B2CO in No. 122
functional: PBEsol
cell volume (Z = 4): 102.0 Å³
volume per atom: 6.376 Å³

Ba2Pt6Si in C2/m
functional: PET-OMat-S (machine-learned potential)
unit-cell volume: 366.1 Å³
number of atoms in the cell: 18
volume per atom: 20.34 Å³

SrNiGa3 in No. 107
functional: PBEsol
unit cell volume: 187.2 Å³
number of formula units Z: 2

KPd2Pb in No. 194
functional: r²SCAN
volume of the conventional unit cell: 223.4 Å³
number of formula units Z: 2

Tl3TbBi2S6 in No. 12
functional: r²SCAN+rVV10
unit cell volume (Z = 2): 636.0 Å³

MgFeRh2 in No. 123
functional: r²SCAN
unit cell volume (4 atoms): 55.52 Å³
volume per atom: 13.88 Å³

YGa4 in No. 74
functional: r²SCAN
volume of the unit cell (20 atoms): 373.6 Å³

LiZn2ScO4 in No. 121
functional: HSE06
unit cell volume: 193.8 Å³
number of formula units Z: 2

K2MgSnTe4 in I-42m
functional: r²SCAN+rVV10
cell volume (16 atoms): 541.1 Å³

alpha-Zn2V2O7 in C2/c
functional: PBEsol
volume of the conventional unit cell: 583.0 Å³
number of formula units Z: 4
volume per atom: 13.25 Å³

Mn2Rh3AgIn2 in No. 59
functional: r²SCAN
cell volume: 508.5 Å³
number of formula units Z: 4
volume per atom: 15.89 Å³

Ta18CdGe11 in No. 5
functional: r²SCAN
unit-cell volume (60 atoms): 999.0 Å³

Fe5Co in No. 164
functional: r²SCAN
cell volume (6 atoms): 69.12 Å³

layered antiperovskite Li7O2Br3
functional: PBEsol
cell volume V: 327.5 Å³
number of formula units Z: 2

Nb2Pt in No. 129
functional: r²SCAN
unit cell volume (6 atoms): 103.3 Å³

C2H3As in No. 36
functional: rVV10
volume of the unit cell (24 atoms): 325.5 Å³
volume per atom: 13.56 Å³